Ag1 Zn5 (I4/mcm) by DFT-PBEsol → cell volume 381.7 Å³, number of atoms in the cell 24, volume per atom 15.90 Å³
thortveitite-type Mn2P2O7 (C2/m) by DFT-r2SCAN → cell volume 252.1 Å³, number of atoms in the cell 22
Mg2 Pd3 Sb1 (P-3m1) by PET-OMAD-S (machine-learned potential) → unit-cell volume 97.88 Å³, number of atoms in the cell 6, volume per atom 16.31 Å³
Pb6 S5 Se1 (C2/m) by r²SCAN+SOC → conventional cell volume (Z = 2) 646.7 Å³
Ce1 Cl6 Rb1 Sc1 (C2/c) by r²SCAN+U → volume of the unit cell 1219 Å³, number of formula units Z 4
K1 O2 Sm1 (R-3m) by CHGNet 0.3.0 (machine-learned potential) → unit-cell volume (hexagonal axes, 12 atoms) 210.6 Å³, volume per atom 17.55 Å³
K4 O3 Pb1 (P-1) by DFT-r2SCAN → unit cell volume (Z = 2) 365.0 Å³
Cd1 Si1 Sr1 (P6₃/mmc) by DFT-HSE06 → cell volume (6 atoms) 160.1 Å³